First-principles data

| Compound | Space group | Functional | Result |
|---|---|---|---|
| Sr3Ni2CmO8 | Amm2 | r2SCAN+U | energy above the hull (EAH) 13 meV per atom; density of states at the Fermi level 0.11 per eV per atom; Sommerfeld parameter γ from the bare DOS at EF 0.30 ×10⁻⁴ k_B/K per atom; crystal density 7.10 g/cm³; total magnetic moment 8 μB per formula unit; formation energy per atom including spin-orbit coupling -2.395 eV per atom |
| La6P2OSe3 | C2/m | r2SCAN+rVV10 | energy above the hull (EAH) 84 meV per atom; E_coh per atom 5.86 eV per atom; density of states at the Fermi level 0.26 per eV per atom; Sommerfeld parameter γ from the bare DOS at EF 7.4 mJ/(mol K²); crystal density 6.11 g/cm³ |
| CuNi6Mo | P4/mmm | DFT-r2SCAN | energy above the hull (EAH) 20 meV per atom; E_coh per atom 4.69 eV per atom; density of states at the Fermi level 0.68 per eV per atom; Sommerfeld parameter γ from the bare DOS at EF 12.88 mJ/(mol K²); crystal density 9.57 g/cm³ |
| Ni8MgSc3 | R3m | DFT-r2SCAN | energy above the hull (EAH) 1 meV per atom; E_coh per atom 4.68 eV per atom; density of states at the Fermi level 0.58 per eV per atom; Sommerfeld parameter γ from the bare DOS at EF 16.6 mJ/(mol K²); crystal density 6.59 g/cm³ |